Q: What does HSE06 with spin–orbit coupling give for holes in the valence band of Ba3P4 (Fdd2, #43)?
A: The thermopower at 300 K for a doping level of 1e+18 cm⁻³ is 480 μV/K, the thermopower at 300 K for a doping level of 1e+19 cm⁻³ is 286 μV/K, the thermopower at 300 K for a doping level of 1e+20 cm⁻³ is 133 μV/K and the thermopower at 300 K for a doping level of 1e+21 cm⁻³ is 76 μV/K.